DFT results

tantalum oxynitride (TaON) (C2/m), Si_N defect, 4i site at (0.05, 0, 0.86) by r²SCAN with HSE06 band edges (remark: further charges may be stable) → zero-phonon line for hole capture in charge state -1 2.76 eV, lattice reorganization energy λ (h⁺ capture, initial q = -1) 0.46 eV, average phonon energy for hole capture in charge state -1 57 meV, Huang–Rhys factor S (lower bound, hole capture, q = -1) 8.0, PL peak position for radiative hole capture by the -1 charge state 2.31 eV
Ge₃H (R3̄m) by r²SCAN+rVV10 → effective mass of holes in the a–b plane 0.28 m_0
SrNi₂Zn (R3m) by r²SCAN → principal EFG component Vzz at the Sr site -9.30 ×10²¹ V/m², electric field gradient asymmetry η at the strontium nucleus 0.00, magnitude of the Sr quadrupole coupling constant 68.6 MHz, Sr NQR frequency ν_NQR (highest line) 11.4 MHz, principal EFG component Vzz at the Zn site 9.32 ×10²¹ V/m², electric field gradient asymmetry η at the zinc nucleus 0.00
P63/mmc Nb2AlC(0001) on P63mc GaN(11-20), fit 4 by r²SCAN+rVV10 (remark: this method failed a lab check: work of separation) → work of separation 3.29 J/m2
C₁₃H₁₂Cl₂FeN₃O₃ (P1̄) by r²SCAN+rVV10 → closest H–O contact distance 0.98 angstrom, closest H–C contact distance 1.08 angstrom, closest C–O contact distance 1.23 angstrom, closest N–C contact distance 1.33 angstrom, closest N–Fe contact distance 2.09 angstrom, closest Fe–Cl contact distance 2.26 angstrom
RbAg₃CdC₆N₆ (P312), neutral Cd_Ag defect, 34-atom supercell, referenced to the pure elements by SCAN+rVV10 (remark: doubtful: it includes the strain energy of another functional's geometry) → defect formation energy 0.9 eV
Ba2Pt2Ga3Sn (Cm) by r²SCAN → elastic constant C44 44.9 GPa, elastic constant C55 21.7 GPa, elastic constant C66 13.3 GPa, elastic constant C15 2.7 GPa, elastic constant C25 0.5 GPa, elastic constant C35 0.8 GPa
FeSbTe (P2₁/c) by HSE06 → calculated energy band gap 0.0 eV
NaPbYF6 (P42nm) by r²SCAN → V/N 17 Å^3/atom
CaMgZnGa₂ (I4̄m2) by r²SCAN → shear modulus 28.2 GPa, Young's modulus 72.2 GPa, transverse contraction ratio 0.28, mass per unit volume 4.37 g/cc, bulk modulus (K) 54.8 GPa, AU 0.66
PtTa₂Te₅Se (Cm) by r²SCAN+rVV10 → mean nearest-neighbour (NN) distance of selenium for a coordination number of 3 2.675 angstrom, mean nearest-neighbour (NN) distance of tellurium for a coordination number of 3 2.773 angstrom
RbCrSe2 (R3m) by r²SCAN → calculated energy band gap 1.3 eV